First-principles data

Within HSEsol+SOC, Pd6CuAuIn2 (P-1) (-1.6% biaxial strain in the (001) plane) is found to have a computed band gap E<sub>g</sub> of 0.00 eV.

tetragonal MgBiO<sub>2</sub>F (P4mm, #99) (temperature: 600 K) was studied in r2SCAN+rVV10, where its lattice contribution to the thermal conductivity equals 3.5 W/mK, its isotope-pure lattice thermal conductivity (LTC) equals 3.5 W/mK, its phonon thermal conductivity κ<sub>ph</sub> in grains of size 100 nm equals 2.5 W/mK, its lattice thermal diffusivity equals 1.2 mm²/s, its constant-volume heat capacity equals 2.81 MJ/(m³ K) and its mode-heat-capacity-weighted average anharmonic linewidth as a percentage of frequency equals 7.7.